formula	symmetry	case	functional	result
Mg0.75Ni0.25S	Fm-3m	disordered solid solution	r2SCAN	mean separation between nearest-neighbor magnesium and sulfur atoms 2.58 Å; mean separation between nearest-neighbor nickel and sulfur atoms 2.50 Å
Fe0.75Mn0.25Al6	Cmcm	disordered solid solution	r2SCAN	mean separation between nearest-neighbor iron and aluminum atoms 2.52 Å; mean separation between nearest-neighbor manganese and aluminum atoms 2.53 Å
(Y0.75Dy0.25)2O3	Ia-3	disordered solid solution	r2SCAN	mean separation between nearest-neighbor yttrium and oxygen atoms 2.28 Å; mean separation between nearest-neighbor dysprosium and oxygen atoms 2.28 Å
YTi0.125V0.875O3	Pnma	disordered solid solution	r2SCAN+U	mean separation between nearest-neighbor titanium and oxygen atoms 1.97 Å; mean separation between nearest-neighbor vanadium and oxygen atoms 2.03 Å